{"compound": "MgHg2Cd2Se5", "space_group": "No. 119", "system": "Li interstitial (Li_i)", "method": "a hydrogen-like model (on r2SCAN+rVV10's band mass)", "remark": "a hydrogen-like estimate", "defect's donor level, below the conduction-band bottom [eV]": 0.01, "defect's deepest level, from the nearer band edge [eV]": 0.01}
{"compound": "MgMo2O7", "space_group": "P21/c", "system": "interstitial Cl", "method": "r2SCAN, against HSE06's band edges", "defect's donor level, below the conduction-band bottom [eV]": 2.71, "defect's acceptor level, above the valence-band top [eV]": 2.44, "defect's deepest level, from the nearer band edge [eV]": 2.44}
{"compound": "Zn2GaO2N", "space_group": "No. 36", "system": "Zn self-interstitial (Zn_i)", "method": "a hydrogen-like model (on r2SCAN's band mass)", "remark": "a hydrogen-like estimate", "defect's donor level, below the conduction-band bottom [eV]": 0.03, "defect's deepest level, from the nearer band edge [eV]": 0.11}
{"compound": "arsenolite (As4O6)", "space_group": "Fd-3m", "system": "Ge on As's site", "method": "r2SCAN+rVV10, against HSE06's band edges", "remark": "relaxed again to a volume 8% smaller than its try's", "defect's donor level, below the conduction-band bottom [eV]": 4.71, "dopant acceptor level above the valence-band top [eV]": 2.48, "defect's deepest level, from the nearer band edge [eV]": 2.48}
{"compound": "Cu2ZnSiTeS3", "space_group": "No. 8", "system": "Ni on the Cu site (Ni_Cu)", "method": "r2SCAN, against HSE06's band edges", "defect's donor level, below the conduction-band bottom [eV]": 1.41, "defect's deepest level, from the nearer band edge [eV]": 0.43, "dopant acceptor level above the valence-band top [eV]": 1.49}
{"compound": "La3InO6", "space_group": "Cmc21", "system": "interstitial N", "method": "r2SCAN, against HSE06's band edges", "defect's donor level, below the conduction-band bottom [eV]": 2.06, "defect's acceptor level, above the valence-band top [eV]": 2.31, "defect's deepest level, from the nearer band edge [eV]": 2.06}
{"compound": "Bi6SeO12", "space_group": "No. 148", "system": "Pb on the Bi site (Pb_Bi)", "method": "r2SCAN, against HSE06's band edges", "defect's donor level, below the conduction-band bottom [eV]": 1.88, "defect's deepest level, from the nearer band edge [eV]": 1.15, "dopant acceptor level above the valence-band top [eV]": 1.15}
{"compound": "monoclinic GeP", "system": "N interstitial (N_i)", "method": "r2SCAN+rVV10, against HSE06's band edges", "defect's donor level, below the conduction-band bottom [eV]": 1.01, "defect's acceptor level, above the valence-band top [eV]": 0.38, "defect's deepest level, from the nearer band edge [eV]": 0.38}
{"compound": "MgZnSe4", "space_group": "P21/c", "system": "interstitial H", "method": "r2SCAN, against HSE06's band edges", "defect's donor level, below the conduction-band bottom [eV]": 1.28, "defect's acceptor level, above the valence-band top [eV]": 0.64, "defect's deepest level, from the nearer band edge [eV]": 0.64, "formation energy of interstitial H⁺ at the valence-band top [eV]": 1.07}
{"compound": "Nb2MoO8", "space_group": "No. 1", "system": "Ru on the Mo site (Ru_Mo)", "method": "r2SCAN, against HSE06's band edges", "defect's donor level, below the conduction-band bottom [eV]": 2.06, "defect's acceptor level, above the valence-band top [eV]": 1.74, "defect's deepest level, from the nearer band edge [eV]": 1.56, "peak of the defect's emission [eV]": 1.01, "defect's classical barrier to capture [eV]": 0.35}